Simulation summary

compound	space group	theory	remark	magnetic moment [μB/atom]
monoclinic Tc2FeP4	C2/m	DFT (PBEsol)	-	0.08
orthorhombic LaNi2RuB2	Cccm	r2SCAN meta-GGA	-	0.00
tetragonal zinc platinocyanide (ZnPt(CN)4)	P4/nmm	r2SCAN meta-GGA	-	0.00
rhombohedral Ac2CoRhO6	R-3	r2SCAN+U	the magnetic order is undecided	0.40
tetragonal NbRu	-	r2SCAN meta-GGA	the magnetic order is undecided	0.20
trigonal Fe3CoSi2	P-3m1	r2SCAN meta-GGA	-	0.85
tetragonal Li2Si3B2O10	I-42d	r2SCAN meta-GGA	-	0.00
rhombohedral NaBiGe2O6	R3	r2SCAN meta-GGA	-	0.00
Mg3Pt	P63/mmc	r2SCAN meta-GGA	-	0.00
tetragonal ruthenia (RuO2)	P4_2/mnm	DFT (PBEsol)	-	0.00
Au3Sc2InO6	P63/mcm	r2SCAN+rVV10	-	0.00
rhombohedral ReAg2Cl6	R-3	SCAN	-	0.33
WAl12	Im-3	r2SCAN meta-GGA	-	0.00
Pb2HgF6	P-62m	r2SCAN+rVV10	-	0.00
orthorhombic Ta2WB5	Amm2	DFT (PBE)	-	0.00
triclinic Cd5Ti7SnO20	P1	r2SCAN meta-GGA	-	0.00